Calculated properties

At the r2SCAN meta-GGA level, GaFe6 (space group R-3m) shows a cell volume (hexagonal axes, 21 atoms) of 250.3 Å³.
At the PW91 level, AlScYN3 (space group P3m1) shows a unit-cell volume of 68.94 Å³, a number of atoms in the cell of 6 and a volume per atom of 11.49 Å³.
At the CHGNet 0.3.0 (machine-learned potential) level, PtFeCa3SrO8 (space group Amm2) shows a unit cell volume (Z = 2) of 371.0 Å³ and a volume per atom of 13.25 Å³.
According to r2SCAN meta-GGA, Mn8Co5Pd3 (space group Pm-3m) has a cell volume V of 207.8 Å³ and a number of formula units Z of 1.
According to r2SCAN meta-GGA, CaMgSi2As4 (space group I-4) has a volume of the conventional unit cell of 383.5 Å³ and a number of formula units Z of 2.
At the DFT (PBEsol) level, Sn3BaO4 (space group P-62c) shows a unit cell volume of 301.0 Å³ and a number of formula units Z of 2.
According to r2SCAN meta-GGA, Ni12Co3Mn (space group P4/mmm) (remark: doubtful: the cell isn't fully relaxed) has a volume of the unit cell (Z = 1) of 172.1 Å³.
According to r2SCAN meta-GGA, Ga3MgSc (space group Cmcm) has a unit cell volume (20 atoms) of 360.6 Å³ and a volume per atom of 18.03 Å³.
According to SevenNet-l3i5 (machine-learned potential), Fe2Ti2Zr2As3 (space group Ima2) has a unit cell volume of 569.5 Å³, a number of formula units Z of 4 and a volume per atom of 15.82 Å³.
At the PBE+D3(BJ) level, orthorhombic SiSe2 shows a unit cell volume of 324.5 Å³, a number of atoms in the cell of 12 and a volume per atom of 27.04 Å³.
According to MACE-MPA-0 (machine-learned potential), Pb2SeTe (space group R-3m) has a unit cell volume (hexagonal axes, 12 atoms) of 393.2 Å³.
At the DFT (PBEsol) level, NbGaO4 (space group P2/c) shows a unit-cell volume of 127.2 Å³ and a number of atoms in the cell of 12.
According to Stillinger-Weber (force field), Zn3Cd2S5 (space group R3m) has a cell volume V (hexagonal axes) of 649.9 Å³ and a number of formula units Z of 3.
At the r2SCAN meta-GGA level, AuCo2Cu2CaGe2O12 (space group Pnnn) shows a unit cell volume of 379.6 Å³ and a number of formula units Z of 2.
At the DFT (PBE) level, La2Co2As (space group R-3m) shows a unit-cell volume (hexagonal axes, 15 atoms) of 349.3 Å³.
According to r2SCAN+rVV10, In2Mg2Se5 (space group P-3m1) has a volume of the unit cell (Z = 1) of 230.0 Å³ and a volume per atom of 25.56 Å³.
At the SevenNet-l3i5 (machine-learned potential) level, CuNiSr2P2 (space group P-6m2) shows a unit cell volume (6 atoms) of 123.1 Å³.
According to r2SCAN meta-GGA, HfPdGa (space group P-62m) has a unit cell volume of 153.6 Å³ and a number of formula units Z of 3.
At the r2SCAN meta-GGA level, Ti16PtMg15O48 (space group P1) shows a unit cell volume of 822.4 Å³ and a number of atoms in the cell of 80.
According to r2SCAN meta-GGA, Sn2In6Ag2Au5Cu (space group Fmm2) has a unit cell volume of 1334 Å³ and a number of atoms in the cell of 64.
At the HSE06 hybrid DFT level, PbAu2Sb2 (space group C2/m) shows a unit cell volume of 251.4 Å³ and a number of formula units Z of 2.
At the DFT (PBEsol) level, antifluorite Ca2Si shows a unit cell volume (12 atoms) of 356.7 Å³.
At the revPBE level, ZrHf (space group P-6m2) shows a volume of the conventional unit cell of 46.77 Å³ and a number of atoms in the cell of 2.
According to r2SCAN+U, CaLaMo2O8 (space group I-4) has a unit-cell volume of 327.1 Å³, a number of atoms in the cell of 24 and a volume per atom of 13.63 Å³.